According to r²SCAN, Pt3Sn2 (space group Cmcm, No. 63) has a cell volume of 377.8 Å³ and a number of atoms in the cell of 20. According to r²SCAN, In2GaP2As (space group Immm, No. 71) has a cell volume of 241.5 Å³ and a number of formula units Z of 2. According to r²SCAN, Sc2B (space group R-3m, No. 166) has a cell volume (hexagonal axes, 9 atoms) of 179.5 Å³. At the r²SCAN level, CuGaO3 (space group P21/c, No. 14) shows a cell volume (80 atoms) of 761.6 Å³. According to r²SCAN, double perovskite Gd2ZnTiO6 has a cell volume (Z = 2) of 232.8 Å³ and a volume per atom of 11.64 Å³. According to rVV10, PdTeI2 (space group P21/m) has a cell volume (Z = 2) of 253.9 Å³. At the DFT-LDA level, SnGe2O6 (space group C2, No. 5) (remark: doubtful: it relaxed to a cell whose proportions differ from the given one's by over 8%) shows a cell volume (18 atoms) of 236.8 Å³. According to r²SCAN, SrCa2O3 (space group P-3m1, No. 164) has a cell volume (6 atoms) of 89.22 Å³. At the DFT-LDA level, CSi3 (space group Pmn21, No. 31) shows a cell volume (8 atoms) of 111.7 Å³. At the GGA-PBEsol level, TiSi3C4 (space group Amm2, No. 38) shows a cell volume of 175.4 Å³ and a number of formula units Z of 2. According to PET-OMat-S (machine-learned potential), rock-salt YSe (space group Fm-3m) has a cell volume (Z = 4) of 192.0 Å³. According to MACE-MPA-0 (machine-learned potential), SnSi4Ge5 (space group Imm2, No. 44) has a cell volume (20 atoms) of 459.3 Å³ and a volume per atom of 22.97 Å³. According to rVV10, CsRhS2 (space group R3m, No. 160) has a cell volume (hexagonal axes) of 277.8 Å³, a number of formula units Z of 3 and a volume per atom of 23.15 Å³. At the r²SCAN level, ZrMnSi (space group Pnma, No. 62) shows a cell volume (Z = 4) of 194.9 Å³. At the GGA-PBEsol level, GaAl6PAs6 (space group Cm, No. 8) shows a cell volume (28 atoms) of 630.7 Å³ and a volume per atom of 22.52 Å³. At the r2SCAN+rVV10 level, In3SbSeS2 (space group P3m1, No. 156) shows a cell volume of 401.0 Å³ and a number of formula units Z of 2. According to GGA-PBEsol, BeF2 (space group P6222) has a cell volume of 110.9 Å³ and a number of formula units Z of 3. At the MACE-MPA-0 (machine-learned potential) level, PbB2O4 (space group Cccm, No. 66) shows a cell volume of 321.1 Å³ and a number of atoms in the cell of 28. At the r²SCAN level, Zr6FeAl2 (space group P-62m, No. 189) shows a cell volume (9 atoms) of 182.5 Å³. At the SevenNet-l3i5 (machine-learned potential) level, gamma-TiCu (space group P4/nmm) shows a cell volume (4 atoms) of 57.54 Å³. According to r2SCAN+D3(BJ)-ATM+SOC, Na3LuBrCl5 (space group P1, No. 1) has a cell volume of 260.9 Å³ and a number of atoms in the cell of 10. According to r²SCAN, GeTiO4 (space group C2221) has a cell volume of 467.2 Å³ and a number of atoms in the cell of 24. At the r²SCAN level, MgHgO2 (space group R-3m, No. 166) shows a cell volume (hexagonal axes, 12 atoms) of 160.0 Å³. At the rVV10 level, HfTi4S10 (space group C2/m, No. 12) shows a cell volume of 607.4 Å³ and a number of formula units Z of 2. According to r2SCAN+U, spinel LiTi2O4 (space group Fd-3m, No. 227) has a cell volume of 600.9 Å³ and a number of formula units Z of 8. At the GGA-PBEsol level, Na3BaTl2 (space group P6/mmm, No. 191) shows a cell volume of 195.2 Å³ and a number of atoms in the cell of 6. At the r²SCAN level, TiO2 (space group I4/mmm) shows a cell volume of 284.6 Å³, a number of formula units Z of 8 and a volume per atom of 11.86 Å³. At the HSE06+D3 level, CuBTe2 (space group P-3m1, No. 164) shows a cell volume (8 atoms) of 169.4 Å³. At the r²SCAN level, elpasolite Cs2NaFeCl6 shows a cell volume of 1109 Å³ and a number of atoms in the cell of 40. According to r²SCAN, NaCl-type TlBr has a cell volume of 298.5 Å³ and a number of atoms in the cell of 8. According to PBE+D3(BJ), 2H-SnS2 has a cell volume of 67.39 Å³ and a number of atoms in the cell of 3. According to r²SCAN, ZrRu3B (space group Pm-3m, No. 221) has a cell volume (Z = 1) of 69.10 Å³ and a volume per atom of 13.82 Å³.